Li5NCl2 (space group I-4m2) by HSE06 hybrid DFT -> theoretical bandgap energy 2.98 eV
NaVN2 (space group Cmce, orthorhombic) by r2SCAN meta-GGA -> formation energy per atom -0.82 eV atom⁻¹